First-principles data

With a hydrogen-like model (on r2SCAN+rVV10's band mass), we obtain for a native Ag interstitial in Ag2CdSnTe3S (Cm) (remark: a hydrogen-like estimate) a defect's donor level, below the conduction-band bottom of 0.01 eV and a defect's deepest level, from the nearer band edge of 0.01 eV. With r2SCAN+rVV10, against HSE06's band edges, we obtain for a Ga interstitial in Ag2HgSiTe2Se2 (C2) a defect's donor level, below the conduction-band bottom of 0.15 eV, a defect's acceptor level, above the valence-band top of 0.85 eV and a defect's deepest level, from the nearer band edge of 0.30 eV.